Calculated properties

a-Ni66Hf28Si6 by r2SCAN meta-GGA (remark: a learned potential made the glass; not converged) => Seebeck coefficient (300 K) 1.8 μV K⁻¹
a-Zr67B19La14 by r2SCAN meta-GGA (remark: a learned potential made the glass; not converged) => Seebeck coefficient (300 K) 1.2 μV K⁻¹
melt-quenched amorphous Mo50Si50 by r2SCAN meta-GGA (remark: a learned potential made the glass; not converged) => Seebeck coefficient (300 K) 4.0 μV K⁻¹
amorphous Mo50Nb32Ni18 by r2SCAN meta-GGA (remark: a learned potential made the glass; some cells are partly ordered; not converged) => Seebeck coefficient (300 K) 2.5 μV K⁻¹